Computed values

r2SCAN gives Fe3Co2Pt4 (C2/m) a C46 of 13.9 GPa. r2SCAN gives hexagonal BaBe2(BO3)F3 (P6_3) a conduction-band effective mass of 0.61 m_0. r2SCAN with HSE06 band edges gives the N self-interstitial in hexagonal Ca6GaN5 (P6_3/mcm) (remark: further charges may be stable) a zero-phonon line for electron capture in charge state +2 of 1.25 eV, a lattice reorganization energy λ (e⁻ capture, initial q = +2) of 0.48 eV, an avg. phonon energy (e⁻ capture at q = +2) of 122 meV, a classical CC-diagram barrier to nonradiative electron trapping by a defect of charge +2 of 0.30 eV, a free-to-bound emission peak (radiative electron capture, initial q = +2) of 0.77 eV and an emission bandwidth at 300 K for electron capture by a center of charge +2 of 0.58 eV. r2SCAN predicts that the W3Ir/amorphous Al2O3 interface (remark: a learned potential made the glass; this method failed a lab check: effective work function on HfO₂) has a metal gate effective work function of 4.213 eV. PBEsol gives BeCdSi2As4 (I-4) a lowest q = 0 optical phonon frequency ν_opt (minus sign if imaginary) of 70.66 cm^-1. r2SCAN+rVV10 with HSE06 band edges gives the cubic Ar(100)/tetragonal Cu2WS4(001) interface a valence band offset ΔE_v (positive if lower in the substrate) of -4.66 eV and a conduction band offset ΔE_c (positive if lower in the substrate) of 3.45 eV. r2SCAN shifted to the HSE06 gap predicts that tetragonal CuZn2GaS4 (I-42m) has a refractive index perpendicular to the c axis at 589 nm of 2.55 and a refractive index n_c at 589 nm of 2.52. r2SCAN predicts that monoclinic CrMnCo4 (C2/m) has a main component V_zz of the EFG tensor at Cr of 1.36 ×10²¹ V/m², an asymmetry parameter of the electric field gradient at Cr of 0.13, a Cr quadrupolar coupling magnitude of 4.93 MHz, a highest Cr NQR frequency of 2.47 MHz, a main component V_zz of the EFG tensor at Mn of 3.72 ×10²¹ V/m² and an asymmetry parameter of the electric field gradient at Mn of 0.21. r2SCAN+rVV10 gives monoclinic CsTlGeOSe2 (C2/m) a hole effective mass along the b axis of 0.33 m_0, a m_h* (4° from a*) of 8.1 m_0 and a m_h* (4° from c) of 8.4 m_0. r2SCAN+rVV10 predicts that Nb4SiTe4 (Pbam) has an average QTAIM charge of Nb of 0.99 e, an average QTAIM charge of Si of -1.12 e and an average QTAIM charge of Te of -0.71 e. r2SCAN predicts that LaRhCuGa2 (P4/nmm) has a main component V_zz of the EFG tensor at La of 6.33 ×10²¹ V/m², an asymmetry parameter of the electric field gradient at La of 0.00, a La quadrupolar coupling magnitude of 31.5 MHz, a highest La NQR frequency of 6.76 MHz, a main component V_zz of the EFG tensor at Rh of -3.85 ×10²¹ V/m² and an asymmetry parameter of the electric field gradient at Rh of 0.00. r2SCAN gives BaIrSn2 (Cmcm) an average QTAIM charge of Ba of 1.24 e, an average QTAIM charge of Ir of -1.41 e and an average QTAIM charge of Sn of 0.09 e.